Computed values

Crystal, Space group, Theory, Result
AuPd2RhMg4, No. 166, r2SCAN meta-GGA, E above hull 24 meV/atom; crystal binding energy relative to isolated atoms 3.62 eV per atom; N(EF) 0.42 per eV per atom; unrenormalised electronic heat capacity coefficient 7.84 mJ/(mol K²); theoretical density 8.02 g/cm³; formation energy per atom including spin-orbit coupling -0.637 eV per atom
Bi2CdCe, No. 139, r2SCAN+rVV10, E above hull 45 meV/atom; crystal binding energy relative to isolated atoms 3.24 eV per atom; N(EF) 0.63 per eV per atom; unrenormalised electronic heat capacity coefficient 5.96 mJ/(mol K²); theoretical density 9.65 g/cm³; formation energy per atom including spin-orbit coupling -0.535 eV per atom
BaMgZn3, P42/mmc, r2SCAN meta-GGA, E above hull 64 meV/atom; crystal binding energy relative to isolated atoms 1.78 eV per atom; N(EF) 0.61 per eV per atom; unrenormalised electronic heat capacity coefficient 7.20 mJ/(mol K²); theoretical density 5.00 g/cm³
Sr2Pt4Sn3Ge, P-4m2, r2SCAN meta-GGA, E above hull 38 meV/atom; crystal binding energy relative to isolated atoms 4.82 eV per atom; N(EF) 0.43 per eV per atom; unrenormalised electronic heat capacity coefficient 10.1 mJ/(mol K²); theoretical density 10.25 g/cm³; formation energy per atom including spin-orbit coupling -0.794 eV per atom